Simulation summary

DFT (r2SCAN) run on NASICON-type MgTi₄(PO₄)₆ finished: electron Fröhlich coupling constant = 10.0, Frohlich coupling strength for holes = 3.93, hole-polaron binding energy Eb = 384 meV, hole polaron effective mass = 6.9 mₑ, average longitudinal optical (LO) phonon energy = 93 meV